DFT results

## Ba3Dy4O9 (R32)
r2SCAN meta-GGA results
elastic modulus c11: 194 GPa
elastic modulus c12: 88.5 GPa
elastic modulus c13: 59.8 GPa
elastic modulus c33: 211 GPa
elastic modulus c44: 40.7 GPa
elastic modulus c14: -4.4 GPa

## CuZr2As4 (P-4m2, no. 115), +0.75% isotropic strain within the (001) plane
DFT-LDA results
near-Fermi-level density of states (DOS, window half-width ≈ 0.2 eV): 0.259 states/eV per atom
strain energy: 0.803 meV atom⁻¹
avg. in-plane stress (+ = tension): 1.159 GPa

## CdNaPSe4 (I-4, no. 82), cell parameters taken from NaCdPS4
DFT (PBEsol) results
remark: without LO-TO splitting
ω_max(Γ): 441 1/cm

## Zn2NiFe (P4/mmm, no. 123)
SevenNet-0 (machine-learned potential) results
remark: doubtful: it relaxed to a cell whose proportions differ from the given one's by over 8%
volume: 12 Å³ per atom

## Mg5Pd4Al (P4/mmm)
r2SCAN meta-GGA results
ħω_p: 5.77 eV
vF,rms: 8.48 ×10⁵ m/s
interconnect figure of merit ρλ: 13.2 ×10⁻¹⁶ Ω m²
ħω_p,min: 5.60 eV
maximum plasma frequency: 5.85 eV
ρλ along the most favorable axis: 12.0 ×10⁻¹⁶ Ω m²

## GaInS2 (C2/c, no. 15)
MACE-MPA-0 (machine-learned potential) results
volume: 27 Å³ per atom

## Y3Cu2 (Cmmm)
r2SCAN meta-GGA results
bulk modulus B: 59 GPa

## W2IrNiCu2Al2 (P-4m2)
BLYP results
remark: doubtful: it includes the strain energy of another functional's geometry
ΔEf: 0.0 eV per atom

## UOCl4 (I4/m, no. 87)
r2SCAN+rVV10 results
mh (∥ ab): 2.8 m₀
effective hole mass along the crystallographic c axis: 3.2 m₀

## BiNbO4 (Pnna)
r2SCAN shifted to the HSE06 gap results
refractive index at 589 nm for light polarized along a: 2.33
n (E ∥ b, λ = 589 nm): 2.38
index of refraction along c at a wavelength of 589 nm: 2.36

## I4/mcm Ir3Si(101) on C2/c LiTa3O8(010)
r2SCAN+rVV10 results
remark: this method failed a lab check: work of separation
work of separation: 1.63 J/m2

## TiLiCsF6 (P312, no. 149)
r2SCAN meta-GGA results
lowest optical-branch frequency at the BZ center (negative for an imaginary mode): 50.09 1/cm
mean electronic dielectric constant ε∞: 2.105
isotropically averaged refractive index n(λ → ∞): 1.451
birefringence Δn (ne − no): 0.003